First-principles data

Formula  Functional  Remark  Vibrational entropy at 300 K [k_B per atom]  Zero-point energy [meV/atom]
ZrO2–Y2O3–HfO2 glass (78.2 mol% ZrO2, 11.7 mol% Y2O3, 10.1 mol% HfO2)  r2SCAN+rVV10  a learned potential made the glass  2.32  66.5